Crystal; Symmetry; Method; Magnetisation [T]; Spin polarisation at Fermi level [%]
Sc₅Ga₂Sb; I4/mcm; r2SCAN meta-GGA; 0.14; 70